SiN2O7 (P-1) by HSE06+D3 => formation energy -0.94 eV per atom
La2Cu5Ga3 (Pm) by DFT (r2SCAN) => formation energy -0.38 eV per atom
TaAsP (P2/c) by PET-MAD-S 1.6 (machine-learned potential) => formation energy -0.63 eV per atom
FeNiS (P-3m1) by rev-vdW-DF2 => formation energy -0.20 eV per atom
ScMoSbO6 (Pc) by r²SCAN+rVV10 => formation energy -2.42 eV per atom
Fe2SnCl8 (C2/m) by r²SCAN+U+rVV10 => formation energy -1.02 eV per atom
MgBe2S3 (Cc) by hybrid DFT (HSE06) => formation energy -1.26 eV per atom
AgZrZn2 (Amm2) by DFT (PBEsol) => formation energy -0.15 eV per atom
MoRh6Ga (P4/mmm) by DFT (r2SCAN) => formation energy -0.32 eV per atom
Sc2Mg2Ag2AuIn (P-4m2) by DFT (r2SCAN) => formation energy -0.45 eV per atom
Cu2MnSe4 (Imma) by DFT (r2SCAN) => formation energy -0.36 eV per atom
SbGeSi6 (R3) by PET-OMat-S (machine-learned potential) => formation energy 0.22 eV per atom
Ti2Se5 (P-1) by r²SCAN+rVV10 => formation energy -1.11 eV per atom
SrMgNiH4 (P2_13) by DFT (r2SCAN) => formation energy -0.49 eV per atom
diiron arsenide (P4/nmm) by revPBE => formation energy -0.02 eV per atom
KMg4P3 (R-3m) by hybrid DFT (HSE06) => formation energy -0.74 eV per atom
CoSeS (Pmn2_1) by BEEF-vdW => formation energy -0.28 eV per atom
CuMnPtO6 (P-31c) by DFT (r2SCAN) => formation energy -0.94 eV per atom
InB6As3Sb4 (R3m) by MACE-MPA-0 (machine-learned potential) => formation energy 0.26 eV per atom
MgGeSe3 (R-3) by DFT (r2SCAN) => formation energy -0.59 eV per atom
La2AgAs2O (C2/m) by DFT (PBEsol) => formation energy -1.71 eV per atom
LiCu3MnS4 (P-43m) by DFT (r2SCAN) => formation energy -0.64 eV per atom
zinc monoarsenide (Pbca) by r²SCAN+D4 => formation energy -0.20 eV per atom
HgBe4Te5 (I-4m2) by r²SCAN+rVV10 => formation energy -0.37 eV per atom